Within MACE-MPA-0 (machine-learned potential), Cs1 Li2 Rb1 S4 Sn2 in #8 is found to have a unit cell volume of 598.8 Å³ and a number of formula units Z of 2.

Nb5 Pd1 in #65 was studied in r2SCAN+D3(BJ), where its cell volume equals 205.4 Å³ and its number of formula units Z equals 2.

Ga1 Mn1 Ni1 Ru1 in #216 was studied in r2SCAN meta-GGA, where its conventional cell volume (16 atoms) equals 204.2 Å³.

Ga4 Na3 Rh4 in #217 was studied in r2SCAN meta-GGA, where its cell volume equals 431.9 Å³ and its number of formula units Z equals 2.

Mg4 S5 V1 in #87 was studied in r2SCAN+rVV10, where its unit cell volume equals 343.4 Å³ and its number of formula units Z equals 2.

Within PET-OMAD-S (machine-learned potential), Au2 Mg1 Y1 Zn2 in #164 is found to have a conventional cell volume of 110.6 Å³, a number of atoms in the cell of 6 and a volume per atom of 18.43 Å³.

Within HSE06 hybrid DFT, Co6 Hf1 Sn3 Zr2 in #71 is found to have a volume of the unit cell of 372.6 Å³, a number of atoms in the cell of 24 and a volume per atom of 15.53 Å³.

Within r2SCAN meta-GGA, Fe2InS2 in I4/mmm is found to have a unit cell volume of 172.2 Å³ and a number of formula units Z of 2.